DFT results

DFT-r2SCAN gives Hf₂Mn₉Zr [R3̄m, #166] a shear modulus μ of 74.6 GPa, a Young's modulus of 171 GPa, a Poisson's ratio ν of 0.15, a ρ of 8.34 g cm⁻³, a bulk modulus of 80.2 GPa and a universal anisotropy index A^U of 0.05. r²SCAN+rVV10 predicts that Pca21 HfO2(110) on P-3m1 Ba3MgNb2O9(11-20) has a separation work of 1.83 J/m2, a shortest interatomic distance across the interface of 1.98 angstrom and a dipole-induced potential shift at the interface of -0.476 eV. DFT-r2SCAN predicts that CoGe₃La [I4mm, #107] has a c-axis resistivity–mean free path product of 17.36 10⁻¹⁶ Ω m². r²SCAN+U gives Na14Mn2O9 [P-3] (at 300 K) a median mean free path Λ of thermal energy carriers of 41 nm, a median v_g of heat-carrying phonons of 3.5 km/s and a median relaxation time of heat-carrying phonons of 8.8 ps. DFT-r2SCAN predicts that AuPtScY [P4mm, #99] has an Y-site V_zz of -2.70 ×10²¹ V/m², an asymmetry parameter of the electric field gradient at Y of 0.00, a Sc-site V_zz of 0.94 ×10²¹ V/m², an asymmetry parameter of the electric field gradient at Sc of 0.00, an absolute value of the nuclear quadrupole coupling constant of scandium of 5.00 MHz and a maximum scandium nuclear quadrupole resonance (NQR) frequency of 1.07 MHz. MACE-MPA-0 (machine-learned potential) gives Co₂Fe₃Pd₂ [Imm2, #44] (remark: without LO-TO splitting) a highest optical phonon frequency at Γ of 223 1/cm. DFT-r2SCAN gives ScRu3C [Pm-3m] a resistivity temperature coefficient α at room temperature of 0.38 % per K, a ρ(77 K) of 1.8 micro-ohm cm, a resistivity of a 8 nm nanowire along the most favorable of the three axes at room temperature of 36 micro-ohm cm, an electronic mean free path λ at room temperature weighted by contribution to the current of 11 nm, a Drude lifetime τ_D at room temperature of 18 fs and an electronic thermal conductivity from the Wiedemann–Franz law at room temperature of 52 W/m·K. OFR2 predicts that AgAuBa₂O₄ [C2/m, #12] has a volume of 17.5 A^3/atom. r²SCAN+rVV10 gives C8H9N5O2S [P-1] a closest H–N contact distance of 1.01 angstrom, a closest C–H contact distance of 1.08 angstrom, a minimum N–N interatomic distance of 1.12 angstrom, a closest C–N contact distance of 1.32 angstrom, a minimum C–C interatomic distance of 1.38 angstrom and a closest O–S contact distance of 1.44 angstrom. DFT-r2SCAN predicts that CuF₆Pt [P1̄, #2] has an average frequency weighted by the Cu partial VDOS of 209 1/cm, an average frequency weighted by the Pt partial VDOS of 193 1/cm and an average frequency weighted by the F partial VDOS of 332 1/cm. r²SCAN+SOC gives Ag₃RbS₂ [C2/m, #12] (remark: The undoped crystal's own electrons and holes change the coefficient by 10 μV/K or more up to 10¹⁸ per cm³ at 600 K and up to 10¹⁹ at 900 K, and the second set's often at heavier doping and lower temperature too. Those values, of which some even have their sign reversed, hang on the gap, and on giving electrons and holes the same relaxation time. r2SCAN usually makes a gap too narrow. HSE06 gives these bands a gap of 1.15 eV) a S_undoped(300 K) of -510 μV/K, a S_undoped(600 K) of -260 μV/K and a S_undoped(900 K) of -179 μV/K. DFT-r2SCAN gives HfRh2Pt [P4/mmm] a B_0 of 247 GPa.